PET-OMat-S (machine-learned potential) gives Bi2 Fe1 Pd1 Sr1 [F222] a cell volume V of 530.4 Å³ and a number of atoms in the cell of 20. r2SCAN+rVV10 predicts that C18 Ga3 Li8 [P3m1] has a cell volume V (58 atoms) of 595.1 Å³ and a volume per atom of 10.26 Å³. LDA predicts that Y2ScAg3O6 [C2/m] has a volume of the unit cell of 355.5 Å³, a number of formula units Z of 2 and a volume per atom of 14.81 Å³. r²SCAN gives Al1 La1 Mg1 O4 [I4mm] a volume of the conventional unit cell (14 atoms) of 167.9 Å³. AM05 predicts that CuGa3P2S2 [P-4m2] has a cell volume of 154.3 Å³, a number of atoms in the cell of 8 and a volume per atom of 19.28 Å³. PBE predicts that Cs2 F6 Ga1 Tl1 [Fm$\bar{3}$m] has a cell volume of 817.2 Å³, a number of atoms in the cell of 40 and a volume per atom of 20.43 Å³. r²SCAN predicts that Se1 Sn2 Te1 [I4$_{1}$/amd] has a unit-cell volume (16 atoms) of 477.8 Å³ and a volume per atom of 29.86 Å³. r²SCAN predicts that Cu6 Ga3 Zn1 [P2$_{1}$/m] has a conventional cell volume of 252.6 Å³ and a number of atoms in the cell of 20. PET-OMAD-S (machine-learned potential) predicts that As1 Cu1 Se4 [C2/m] has a volume of the unit cell (12 atoms) of 235.6 Å³. mBEEF gives Cu1 Sb2 Sn1 [Cmmm] a cell volume (8 atoms) of 188.0 Å³. r²SCAN predicts that Co1 F4 Li1 [P2$_{1}$/c] (remark: not the ground state) has a unit cell volume (12 atoms) of 127.8 Å³. r2SCAN+rVV10 gives Ag3 Se4 Te1 [Cmmm] a cell volume V of 349.1 Å³ and a number of atoms in the cell of 16. PBE+D3(BJ) gives Se3 Si2 Te3 Zn2 [Cm] a volume of the conventional unit cell of 505.2 Å³, a number of formula units Z of 2 and a volume per atom of 25.26 Å³. SevenNet-0 (machine-learned potential) gives Mn1 Ni1 Te1 [R3m] a unit cell volume (hexagonal axes, Z = 3) of 157.2 Å³. r²SCAN gives K1 Lu1 O2 [R$\bar{3}$m] a volume of the unit cell (hexagonal axes, 12 atoms) of 183.8 Å³. PBEsol gives Fe1 Te4 Ti2 [C2/m] a volume of the unit cell (Z = 2) of 294.7 Å³. MACE-MPA-0 (machine-learned potential) predicts that B2 Mg3 N6 Zn3 [I4mm] has a cell volume of 302.5 Å³ and a number of formula units Z of 2. PBEsol predicts that Ag2InSbSe4 [Cccm] has a conventional cell volume of 711.4 Å³ and a number of atoms in the cell of 32. r²SCAN predicts that Hf2 Mg1 N6 Zr3 [C2/m] has a cell volume (Z = 2) of 279.1 Å³ and a volume per atom of 11.63 Å³. PBEsol gives Ni1 Pd1 Si4 [R$\bar{3}$m] a unit cell volume (hexagonal axes, Z = 3) of 260.8 Å³ and a volume per atom of 14.49 Å³. r²SCAN gives Cu [Fm-3m] a volume of the conventional unit cell (4 atoms) of 45.70 Å³. SevenNet-0 (machine-learned potential) predicts that Cu1 Mn2 Zn1 [P4/mmm] has a unit cell volume (Z = 1) of 53.83 Å³. r²SCAN gives Al2 Ir1 Mn2 Ni2 Pt1 [P$\bar{4}$m2] a volume of the unit cell (8 atoms) of 106.1 Å³. PET-OMat-S (machine-learned potential) predicts that C1 Ge1 Ta2 [R3m] has a unit-cell volume (hexagonal axes) of 170.7 Å³ and a number of atoms in the cell of 12. r²SCAN predicts that Au5 Cr1 Pd6 [P2/m] has a unit-cell volume (12 atoms) of 191.3 Å³ and a volume per atom of 15.94 Å³. PBE+D3(BJ) gives BiVC2 [P3m1] a volume of the unit cell (Z = 2) of 122.6 Å³. r²SCAN gives Pb15BeZr16O48 [Imm2] a unit cell volume of 2307 Å³ and a number of formula units Z of 2. r²SCAN predicts that KGdW2O8 [C2/c] has a unit-cell volume of 644.2 Å³ and a number of atoms in the cell of 48. r2SCAN+rVV10 predicts that M'-YTaO$_{4}$ has a unit cell volume (12 atoms) of 146.0 Å³. HSE06 gives Mg2Hf2SnO8 [C2/m] a unit cell volume (26 atoms) of 326.9 Å³. r2SCAN+rVV10 predicts that Al1 In4 Rh5 [Cmmm] has a volume of the unit cell of 313.6 Å³ and a number of formula units Z of 2. PET-OMat-S (machine-learned potential) gives Fe1 Ni2 Pt1 [F222] a volume of the unit cell of 196.9 Å³ and a number of formula units Z of 4.